monoclinic Rb3Ho2TmTe6 in C2/m was studied in r2SCAN+rVV10, where its density of states effective mass for electrons equals 1.3 m₀, its effective density of states for electrons at T = 300 K equals 3.8e+19 cm⁻³, its spacing of the two lowest CBs equals 0.24 eV, its hole effective mass m_p* equals 0.52 m₀, its valence band DOS mass equals 1.1 m₀ and its 300 K effective density of valence-band states N_V equals 2.7e+19 cm⁻³.
Within HSE06+D3(BJ), triclinic ZrS2Br2 in P-1 (remark: doubtful: it includes the strain energy of another functional's geometry) is found to have a formation energy of -1.5 eV atom⁻¹.
Within r2SCAN+rVV10, tetragonal AgGe2Te4 in P-42m (remark: elastically unstable) is found to have an elastic stiffness constant C11 of 41.3 GPa, an elastic stiffness constant C12 of 27.6 GPa, an elastic stiffness constant C13 of 23.5 GPa, an elastic stiffness constant C33 of 37.8 GPa, an elastic stiffness constant C44 of 15.5 GPa and an elastic stiffness constant C66 of -7.7 GPa.
Within r2SCAN+rVV10, triclinic C17H18N2O2 in P-1 is found to have a C 2p orbital occupancy per atom of 2.8, a C 2p-band center vs. VBM (occupied states) of -5.20 eV, a H 1s orbital occupancy per atom of 0.7, a H 1s-band center vs. VBM (occupied states) of -5.94 eV, an O 2p orbital occupancy per atom of 4.4 and an O 2p-band center vs. VBM (occupied states) of -4.23 eV.
the tetragonal Ti4Pd(101) surface in I4/mmm (thickness t = 9.1 Å) was studied in MS-PBEl, where its near-Fermi-level density of states (DOS, window half-width ≈ 0.2 eV) equals 1.285 states/eV per atom.
Ba4In2Te2S5 in P4/mbm was studied in r2SCAN+rVV10, where its energy separation between the two highest valence bands equals 0.00 eV.
Within GGA-PBEsol, TiVMoCu in F-43m is found to have a lowest zone-centre optic mode frequency (negative when imaginary) of 191.3 1/cm, a λ_ep of 0.677 and an electron MFP at 300 K of 2.368 nm.
Within r2SCAN meta-GGA, monoclinic Ba3AgSi2O8 in C2/m (remark: elastically unstable) is found to have an elastic stiffness constant C46 of 56.0 GPa.